Calculated properties

When Pb2Ga2KCs (space group P4mm) is calculated with AM05, the conventional cell volume is 211.3 Å³ and the number of atoms in the cell is 6.
When HgCu2SiTe2S2 (space group C2) is calculated with DFT (r2SCAN), the volume of the conventional unit cell (16 atoms) is 372.6 Å³.
When wurtzite cadmium selenide is calculated with SevenNet-l3i5+D3(BJ) (machine-learned potential), the unit cell volume is 115.2 Å³ and the number of formula units Z is 2.
When Ta2Ni2Ru (space group I4/mmm) is calculated with DFT (r2SCAN), the cell volume V (10 atoms) is 139.9 Å³.
When SrFe2ZrO6 (space group R32) is calculated with PET-OMat-S (machine-learned potential), the unit-cell volume (hexagonal axes) is 357.1 Å³ and the number of atoms in the cell is 30.
We ran BEEF-vdW on Rh3Pd5 (space group I-4m2) and found that its volume of the unit cell is 242.7 Å³ and its number of atoms in the cell is 16.
When Cu2Mn3Y (space group P6/mmm) is calculated with DFT (r2SCAN), the volume of the conventional unit cell (6 atoms) is 99.60 Å³ and the volume per atom is 16.60 Å³.
When hcp zinc (space group P63/mmc) is calculated with vdW-DF-cx, the cell volume is 28.86 Å³ and the number of atoms in the cell is 2.